film of Ti5Si3 (0001) (P63/mcm) on GeSb2Te4 (0001) (R-3m)
functional: r2SCAN+rVV10
remark: this method failed a lab check: work of separation
separation work: 2.08 J/m^2